## CrVIrC2 in Pnnm
DFT (PBE) results
unit cell volume (Z = 4): 201.4 Å³

## Ba$_{2}$CoAgN$_{2}$ in No. 47
DFT (r2SCAN) results
unit cell volume (6 atoms): 123.4 Å³
volume per atom: 20.57 Å³

## NaAgPo in No. 129
hybrid DFT (HSE06) results
unit cell volume (Z = 2): 166.3 Å³
volume per atom: 27.71 Å³

## LaB2C6 in Cmmm
DFT (r2SCAN) results
unit cell volume: 219.1 Å³
number of formula units Z: 2
volume per atom: 12.17 Å³

## Ta$_{2}$V$_{3}$ in No. 69
DFT (r2SCAN) results
unit cell volume: 305.2 Å³
number of atoms in the cell: 20

## HfZrO$_{4}$ in No. 59
DFT (PBE) results
unit cell volume (12 atoms): 136.6 Å³
volume per atom: 11.38 Å³

## Ti$_{4}$Mo$_{3}$Rh in No. 47
DFT (r2SCAN) results
unit cell volume (8 atoms): 123.0 Å³

## ScNiC$_{2}$ in No. 129
WC results
unit cell volume (8 atoms): 80.43 Å³